First-principles data

| Compound | Symmetry | Functional | Remark | Result |
|---|---|---|---|---|
| Ag₂CdGeTe₄ | I4̄2m | PET-OMAD-S+D3(BJ) (machine-learned potential) | - | conventional cell volume 483.2 Å³; number of formula units Z 2; volume per atom 30.20 Å³ |
| NaFeCl₃ | P2₁/m | r²SCAN+U+rVV10 | - | conventional cell volume 225.0 Å³; number of atoms in the cell 10; volume per atom 22.50 Å³ |
| MnPtPdNi | P2/m | r²SCAN | - | conventional cell volume 55.87 Å³; number of atoms in the cell 4 |
| Sc2AlInN4 | P2/m | GGA-PBEsol | - | conventional cell volume 173.9 Å³; number of formula units Z 2 |
| delafossite CuAlO2 | R-3m | r²SCAN | - | conventional cell volume (hexagonal axes) 118.8 Å³; number of atoms in the cell 12 |
| AgScMnCl6 | P312 | revPBE0 | - | conventional cell volume (9 atoms) 231.1 Å³ |
| B1 ScSe | - | GGA-PBEsol | - | conventional cell volume 157.0 Å³; number of formula units Z 4 |
| AgHg₂PO₄ | Pbam | r²SCAN | - | conventional cell volume (Z = 4) 500.5 Å³; volume per atom 15.64 Å³ |
| LaInHgS₃ | Cmcm | GGA-PBEsol | - | conventional cell volume (24 atoms) 649.1 Å³; volume per atom 27.05 Å³ |
| NaHgTe | C2/m | WC | - | conventional cell volume (Z = 4) 377.2 Å³ |
| Cs₂SnCl₅Br | I4mm | GGA-PBEsol | - | conventional cell volume (Z = 2) 565.7 Å³ |
| Rb₈Pd₃Sb₈ | C2/m | GGA-PBEsol | - | conventional cell volume (Z = 2) 1353 Å³ |
| SiGeS₄ | I4₁/a | rev-vdW-DF2 | - | conventional cell volume 516.1 Å³; number of formula units Z 4 |
| P3-NaVS₂ | - | GGA-PBEsol | not the ground state | conventional cell volume (hexagonal axes) 211.6 Å³; number of formula units Z 3; volume per atom 17.63 Å³ |
| Mg₂PbSn₂S₅ | I4/mmm | SevenNet-0 (machine-learned potential) | - | conventional cell volume (Z = 2) 458.9 Å³ |
| TiSn3O8 | I-42m | PBE+SOC | - | conventional cell volume 275.3 Å³; number of atoms in the cell 24 |